First-principles data

| compound | symmetry | functional | ΔE$_{hull}$ [meV/atom] | cohesive energy [eV atom⁻¹] | calculated density [g/cm^3] |
|---|---|---|---|---|---|
| TiAgRbF$_{6}$ | P312, trigonal | r2SCAN | 33 | 4.55 | 3.50 |